{"compound": "VRh₅Ga₄", "space_group": "Cmmm", "method": "r²SCAN", "mean Bader basin volume (V) [Å³]": 10.2, "mean Bader basin volume (Rh) [Å³]": 16.6, "mean Bader basin volume (Ga) [Å³]": 10.7}
{"compound": "Y₂PdSi₃", "space_group": "Imm2", "method": "r²SCAN", "mean Bader basin volume (Y) [Å³]": 15.5, "mean Bader basin volume (Pd) [Å³]": 23.6, "mean Bader basin volume (Si) [Å³]": 20.6}
{"compound": "Pt2Zn13", "space_group": "P-1", "method": "r²SCAN", "mean Bader basin volume (Pt) [Å³]": 20.4, "mean Bader basin volume (Zn) [Å³]": 13.6}
{"compound": "U3Fe2Si7", "space_group": "Cmmm", "method": "r²SCAN", "mean Bader basin volume (U) [Å³]": 19.6, "mean Bader basin volume (Fe) [Å³]": 13.5, "mean Bader basin volume (Si) [Å³]": 16.0}
{"compound": "TlPuSiS₄", "space_group": "P1̄", "method": "r²SCAN+rVV10", "mean Bader basin volume (Tl) [Å³]": 30.3, "mean Bader basin volume (Pu) [Å³]": 20.3, "mean Bader basin volume (Si) [Å³]": 5.4, "mean Bader basin volume (S) [Å³]": 29.2}
{"compound": "C10H28Cl4N4O4", "space_group": "P-1", "method": "r²SCAN+rVV10", "mean Bader basin volume (C) [Å³]": 7.9, "mean Bader basin volume (H) [Å³]": 5.1, "mean Bader basin volume (O) [Å³]": 12.4, "mean Bader basin volume (N) [Å³]": 9.6, "mean Bader basin volume (Cl) [Å³]": 35.7}
{"compound": "Zr₂AgIn", "space_group": "I4/mmm", "method": "r²SCAN", "mean Bader basin volume (Zr) [Å³]": 17.6, "mean Bader basin volume (Ag) [Å³]": 23.8, "mean Bader basin volume (In) [Å³]": 25.1}
{"compound": "Ba₃Sr₄In₄", "space_group": "Immm", "method": "r²SCAN", "mean Bader basin volume (Ba) [Å³]": 36.7, "mean Bader basin volume (Sr) [Å³]": 25.9, "mean Bader basin volume (In) [Å³]": 63.6}
{"compound": "Hf₂ZrCo₄As₄", "space_group": "Pm", "method": "r²SCAN", "mean Bader basin volume (Hf) [Å³]": 13.5, "mean Bader basin volume (Zr) [Å³]": 13.4, "mean Bader basin volume (Co) [Å³]": 13.0, "mean Bader basin volume (As) [Å³]": 20.1}
{"compound": "UNi₅Si₃", "space_group": "Pnma", "method": "r²SCAN", "mean Bader basin volume (U) [Å³]": 18.8, "mean Bader basin volume (Ni) [Å³]": 12.1, "mean Bader basin volume (Si) [Å³]": 12.3}
{"compound": "V₃MoMn₄", "space_group": "Pmmm", "method": "r²SCAN", "mean Bader basin volume (V) [Å³]": 11.8, "mean Bader basin volume (Mo) [Å³]": 16.8, "mean Bader basin volume (Mn) [Å³]": 14.3}
{"compound": "Y₃IrO", "space_group": "Cmcm", "method": "r²SCAN", "mean Bader basin volume (Y) [Å³]": 16.7, "mean Bader basin volume (Ir) [Å³]": 36.2, "mean Bader basin volume (O) [Å³]": 14.5}
{"compound": "Sr₁₈Co₁₂O₃₅", "space_group": "P1", "method": "r²SCAN+U", "mean Bader basin volume (Sr) [Å³]": 16.4, "mean Bader basin volume (Co) [Å³]": 9.6, "mean Bader basin volume (O) [Å³]": 14.1}
{"compound": "Zr₁₀GaSb₆", "space_group": "P3̄1m", "method": "r²SCAN", "mean Bader basin volume (Zr) [Å³]": 17.0, "mean Bader basin volume (Ga) [Å³]": 23.2, "mean Bader basin volume (Sb) [Å³]": 29.6}
{"compound": "ScHf₂Cu₄Ge₄", "space_group": "Immm", "method": "r²SCAN", "mean Bader basin volume (Sc) [Å³]": 11.5, "mean Bader basin volume (Hf) [Å³]": 14.4, "mean Bader basin volume (Cu) [Å³]": 13.3, "mean Bader basin volume (Ge) [Å³]": 19.3}
{"compound": "Ba₆EuCl₂F₁₂", "space_group": "P6̄", "method": "r²SCAN", "mean Bader basin volume (Ba) [Å³]": 23.4, "mean Bader basin volume (Eu) [Å³]": 18.7, "mean Bader basin volume (Cl) [Å³]": 31.0, "mean Bader basin volume (F) [Å³]": 14.8}
{"compound": "ScHf3", "space_group": "Imm2", "method": "r²SCAN", "mean Bader basin volume (Sc) [Å³]": 13.1, "mean Bader basin volume (Hf) [Å³]": 25.9}
{"compound": "Zr₆Ni₁₆Ga₇", "space_group": "Fm3̄m", "method": "r²SCAN", "mean Bader basin volume (Zr) [Å³]": 14.8, "mean Bader basin volume (Ni) [Å³]": 13.3, "mean Bader basin volume (Ga) [Å³]": 12.7}
{"compound": "Ni₄AuS₈", "space_group": "F4̄3m", "method": "r²SCAN", "mean Bader basin volume (Ni) [Å³]": 9.3, "mean Bader basin volume (Au) [Å³]": 22.9, "mean Bader basin volume (S) [Å³]": 20.4}
{"compound": "Y3HfP4", "space_group": "Cmmm", "method": "r²SCAN", "mean Bader basin volume (Y) [Å³]": 14.7, "mean Bader basin volume (Hf) [Å³]": 14.0, "mean Bader basin volume (P) [Å³]": 28.2}
{"compound": "Ba3PtGe3", "space_group": "C2/m", "method": "r²SCAN", "mean Bader basin volume (Ba) [Å³]": 29.6, "mean Bader basin volume (Pt) [Å³]": 28.3, "mean Bader basin volume (Ge) [Å³]": 30.0}
{"compound": "C₁₈H₁₁F", "space_group": "P2₁", "method": "r²SCAN+rVV10", "mean Bader basin volume (C) [Å³]": 11.3, "mean Bader basin volume (H) [Å³]": 6.6, "mean Bader basin volume (F) [Å³]": 16.9}
{"compound": "TlAc₃O₆", "space_group": "Cmc2₁", "method": "r²SCAN", "mean Bader basin volume (Tl) [Å³]": 20.7, "mean Bader basin volume (Ac) [Å³]": 22.2, "mean Bader basin volume (O) [Å³]": 16.0}
{"compound": "Sr₃InN₃", "space_group": "P6₃/m", "method": "r²SCAN", "mean Bader basin volume (Sr) [Å³]": 19.5, "mean Bader basin volume (In) [Å³]": 21.1, "mean Bader basin volume (N) [Å³]": 21.1}
{"compound": "Zr₆MoRu₅", "space_group": "Cmmm", "method": "r²SCAN", "mean Bader basin volume (Zr) [Å³]": 13.3, "mean Bader basin volume (Mo) [Å³]": 20.6, "mean Bader basin volume (Ru) [Å³]": 21.8}
{"compound": "C₁₄H₁₄CdCl₂N₂O₄", "space_group": "P1̄", "method": "r²SCAN+rVV10", "mean Bader basin volume (N) [Å³]": 13.4, "mean Bader basin volume (H) [Å³]": 4.9, "mean Bader basin volume (Cd) [Å³]": 15.8, "mean Bader basin volume (C) [Å³]": 9.5, "mean Bader basin volume (O) [Å³]": 17.4, "mean Bader basin volume (Cl) [Å³]": 31.1}
{"compound": "TlCrSnBr₆", "space_group": "P312", "method": "r²SCAN+U+rVV10", "mean Bader basin volume (Tl) [Å³]": 32.8, "mean Bader basin volume (Cr) [Å³]": 10.3, "mean Bader basin volume (Sn) [Å³]": 23.9, "mean Bader basin volume (Br) [Å³]": 37.7}
{"compound": "La₆PdAg", "space_group": "I4/mmm", "method": "r²SCAN", "mean Bader basin volume (La) [Å³]": 32.4, "mean Bader basin volume (Pd) [Å³]": 31.7, "mean Bader basin volume (Ag) [Å³]": 30.1}
{"compound": "ScPd₁₂In₃", "space_group": "P4/mmm", "method": "r²SCAN", "mean Bader basin volume (Sc) [Å³]": 9.8, "mean Bader basin volume (Pd) [Å³]": 16.7, "mean Bader basin volume (In) [Å³]": 14.6}
{"compound": "KAgBr₆", "space_group": "P1̄", "method": "r²SCAN+rVV10", "mean Bader basin volume (K) [Å³]": 21.4, "mean Bader basin volume (Ag) [Å³]": 24.9, "mean Bader basin volume (Br) [Å³]": 35.3}
{"compound": "RbLiO", "space_group": "Pnma", "method": "r²SCAN", "mean Bader basin volume (Rb) [Å³]": 25.6, "mean Bader basin volume (Li) [Å³]": 3.3, "mean Bader basin volume (O) [Å³]": 21.7}
{"compound": "ZnCrF₆", "space_group": "R3̄", "method": "r²SCAN+U", "mean Bader basin volume (Zn) [Å³]": 8.4, "mean Bader basin volume (Cr) [Å³]": 6.3, "mean Bader basin volume (F) [Å³]": 13.5}